formula & space group & method & result \\
\hline
hexagonal Ga6Pt3La2 & No. 189 & DFT (r2SCAN) & worst-axis ρ0λ 25.8 ×10⁻¹⁶ Ω m² \\
orthorhombic PtPd3Ti2 & No. 65 & DFT (r2SCAN) & worst-axis ρ0λ 28.5 ×10⁻¹⁶ Ω m²; degree of spin polarization of the current 2 % \\
orthorhombic ordered Ba0.5Sr0.5PdIn2 & No. 38 & DFT (r2SCAN) & worst-axis ρ0λ 22.8 ×10⁻¹⁶ Ω m² \\
tetragonal Sn2Sc2La2O & No. 139 & DFT (r2SCAN) & worst-axis ρ0λ 68.8 ×10⁻¹⁶ Ω m²; degree of spin polarization of the current 56 % \\
rhombohedral Ru4TaZr3 & No. 166 & DFT (r2SCAN) & worst-axis ρ0λ 14.6 ×10⁻¹⁶ Ω m² \\
orthorhombic Ga8Ru3Y3 & No. 71 & DFT (r2SCAN) & worst-axis ρ0λ 44.3 ×10⁻¹⁶ Ω m² \\
NiGeTe4 & P2/m & r2SCAN+rVV10 & worst-axis ρ0λ 19.3 ×10⁻¹⁶ Ω m² \\
orthorhombic Pt6B & No. 70 & DFT (r2SCAN) & worst-axis ρ0λ 9.02 ×10⁻¹⁶ Ω m² \\
monoclinic IrMg3Si3 & No. 12 & DFT (r2SCAN) & worst-axis ρ0λ 34.1 ×10⁻¹⁶ Ω m² \\
orthorhombic CoMn2Hf3 & No. 47 & DFT (r2SCAN) & worst-axis ρ0λ 23.9 ×10⁻¹⁶ Ω m²; degree of spin polarization of the current 18 % \\
RbCu2NiCl8 & P-3 & r2SCAN+U+rVV10 & worst-axis ρ0λ 205 ×10⁻¹⁶ Ω m²; degree of spin polarization of the current -100 % \\
rhombohedral Ru2Fr3O8 & No. 166 & DFT (r2SCAN) & worst-axis ρ0λ 149 ×10⁻¹⁶ Ω m²; degree of spin polarization of the current 100 % \\
tetragonal Ni5B2P & No. 140 & DFT (r2SCAN) & worst-axis ρ0λ 15.0 ×10⁻¹⁶ Ω m² \\
orthorhombic Al3Sc4Ge & No. 25 & DFT (r2SCAN) & worst-axis ρ0λ 26.2 ×10⁻¹⁶ Ω m² \\
Sc2MgTi & P4/mmm & DFT (r2SCAN) & worst-axis ρ0λ 60.9 ×10⁻¹⁶ Ω m² \\
Ti4Al5 & I4/mmm & DFT (r2SCAN) & worst-axis ρ0λ 29.2 ×10⁻¹⁶ Ω m² \\
tetragonal ordered Hf0.2Ti0.8Zn & No. 123 & DFT (r2SCAN) & worst-axis ρ0λ 55.0 ×10⁻¹⁶ Ω m² \\
monoclinic Zr2HfC2 & No. 15 & DFT (r2SCAN) & worst-axis ρ0λ 23.0 ×10⁻¹⁶ Ω m² \\
rhombohedral Ga9Sr5 & No. 166 & DFT (r2SCAN) & worst-axis ρ0λ 115 ×10⁻¹⁶ Ω m² \\
orthorhombic Rh4FeMn3 & No. 47 & DFT (r2SCAN) & worst-axis ρ0λ 73.1 ×10⁻¹⁶ Ω m² \\
VRh4Zn3 & Pmmm & DFT (r2SCAN) & worst-axis ρ0λ 26.1 ×10⁻¹⁶ Ω m²; degree of spin polarization of the current -6 % \\
BaPd2In2 & P4/nmm & DFT (r2SCAN) & worst-axis ρ0λ 37.1 ×10⁻¹⁶ Ω m² \\
rhombohedral InMg16La2 & No. 160 & DFT (r2SCAN) & worst-axis ρ0λ 35.6 ×10⁻¹⁶ Ω m² \\
Rh3Bi2S2 & R-3m & DFT (r2SCAN) & worst-axis ρ0λ 25.7 ×10⁻¹⁶ Ω m² \\